Simulation summary

When PtSnSe [Pca2<sub>1</sub>] is calculated with PET-OMat-S (machine-learned potential), the conventional cell volume is 257.2 Å³, the number of atoms in the cell is 12 and the volume per atom is 21.43 Å³.
When La<sub>2</sub>Rh<sub>4</sub>GeSi<sub>3</sub> [P-4m2] is calculated with DFT (r2SCAN), the unit cell volume (10 atoms) is 177.8 Å³.
We ran DFT (PBE) on SbInS2Te [Imm2] and found that its unit cell volume (20 atoms) is 689.4 Å³.
We ran DFT (PBEsol) on Bi<sub>12</sub>SnO<sub>20</sub> [I23] and found that its volume of the conventional unit cell (66 atoms) is 1058 Å³.
We ran DFT (r2SCAN) on MgNb<sub>4</sub>O<sub>10</sub> [P1] and found that its volume of the unit cell (Z = 1) is 177.2 Å³ and its volume per atom is 11.81 Å³.
We ran DFT (r2SCAN) on RbHf<sub>6</sub>N<sub>7</sub> [P3m1] and found that its cell volume is 357.6 Å³ and its number of atoms in the cell is 28.
We ran HSE06+D3 on Tl<sub>2</sub>Cu<sub>2</sub>SnS<sub>4</sub> [Ibam] and found that its unit cell volume (Z = 4) is 781.2 Å³.
When Fe<sub>3</sub>PdN [Pm-3m] is calculated with DFT (PBEsol), the cell volume V (Z = 1) is 54.72 Å³.
When Sc<sub>5</sub>GeTe<sub>5</sub> [C2/m] is calculated with r²SCAN+rVV10, the unit-cell volume (Z = 2) is 576.8 Å³.
When HfW<sub>2</sub>O<sub>6</sub> [P2<sub>1</sub>/c] is calculated with DFT (r2SCAN), the unit cell volume is 833.8 Å³, the number of formula units Z is 8 and the volume per atom is 11.58 Å³.
We ran DFT (PBEsol) on NbMo<sub>3</sub> [P4<sub>2</sub>/mmc] and found that its unit cell volume (8 atoms) is 128.7 Å³.
When Nb<sub>4</sub>Se<sub>5</sub>STe<sub>2</sub> [P1] is calculated with r²SCAN+D3(BJ), the volume of the conventional unit cell is 278.3 Å³ and the number of atoms in the cell is 12.
We ran PET-OMat-S (machine-learned potential) on PdCuIn [P-6m2] and found that its volume of the conventional unit cell is 196.5 Å³ and its number of atoms in the cell is 12.
When Cr<sub>5</sub>PtNi<sub>4</sub> [P4/mmm] is calculated with SevenNet-0 (machine-learned potential), the unit-cell volume (Z = 1) is 118.4 Å³.
When Ca<sub>4</sub>GeN<sub>4</sub> [I-4] is calculated with r²SCANh, the conventional cell volume (18 atoms) is 345.6 Å³.
When Ga<sub>2</sub>AlIn<sub>2</sub>N<sub>5</sub> [R3m] is calculated with r²SCAN+SOC, the volume of the conventional unit cell (hexagonal axes) is 384.4 Å³ and the number of atoms in the cell is 30.
We ran DFT (PBEsol) on K<sub>2</sub>HfF<sub>6</sub> [C2/c] and found that its unit-cell volume (Z = 4) is 508.4 Å³ and its volume per atom is 14.12 Å³.
We ran DFT (r2SCAN) on TcIr [P-6m2] and found that its unit cell volume is 28.18 Å³ and its number of atoms in the cell is 2.
When Mg2PBr [R-3m] is calculated with DFT (PBE), the unit cell volume (hexagonal axes) is 262.3 Å³ and the number of atoms in the cell is 12.
When VRu<sub>2</sub>MoN<sub>4</sub> [P3m1] is calculated with DFT (PBEsol), the unit-cell volume is 75.11 Å³ and the number of formula units Z is 1.
When γ′-Fe4N [Pm-3m] is calculated with HSEsol, the unit cell volume (Z = 1) is 53.85 Å³.
We ran DFT (r2SCAN) on AgSbTeSe [I-4m2] and found that its conventional cell volume is 414.5 Å³ and its number of atoms in the cell is 16.
When CaHfF6 [Fm-3m] is calculated with DFT (PBEsol), the conventional cell volume is 608.1 Å³, the number of atoms in the cell is 32 and the volume per atom is 19.00 Å³.
When Sc4CoRu2In [R-3m] is calculated with DFT (r2SCAN), the unit-cell volume (hexagonal axes, 24 atoms) is 420.5 Å³.
When GaV2Te4 [C2/m] is calculated with r²SCAN+rVV10, the unit cell volume (14 atoms) is 359.2 Å³.
When Li<sub>11</sub>TiSb<sub>5</sub> [Cm] is calculated with DFT (r2SCAN), the volume of the conventional unit cell (34 atoms) is 693.6 Å³.
We ran r²SCAN+rVV10 on LaLuTe<sub>2</sub> [R-3m] and found that its volume of the unit cell (hexagonal axes, 12 atoms) is 364.1 Å³.
We ran DFT (r2SCAN) on Ni<sub>2</sub>TaGa [P6<sub>3</sub>/mmc] and found that its unit cell volume (Z = 2) is 106.2 Å³.
We ran r²SCAN+U on RbFe<sub>3</sub>V<sub>2</sub>O<sub>10</sub> [R3] and found that its cell volume V (hexagonal axes) is 734.9 Å³ and its number of atoms in the cell is 48.
When TaVS5 [Pm] is calculated with DFT (PBEsol), the unit cell volume is 140.0 Å³ and the number of atoms in the cell is 7.
When CdBe<sub>2</sub>Ge<sub>2</sub> [P4/nmm] is calculated with DFT (r2SCAN), the unit-cell volume is 156.0 Å³, the number of atoms in the cell is 10 and the volume per atom is 15.60 Å³.
When MoSi2C3 [P63mc] is calculated with MS-PBEl, the unit cell volume (12 atoms) is 135.1 Å³.